{"formula": "FeVMoO7", "sg": "P-1, #2", "xc": "r2SCAN+U+rVV10", "shear modulus [GPa]": 24, "Young's modulus [GPa]": 61}
{"formula": "NaSr6Nb(BO3)6", "sg": "R-3, #148", "xc": "r²SCAN", "shear modulus [GPa]": 40, "Young's modulus [GPa]": 99}
{"formula": "La2W2N5H", "sg": "Amm2", "xc": "r²SCAN", "shear modulus [GPa]": 112, "Young's modulus [GPa]": 286}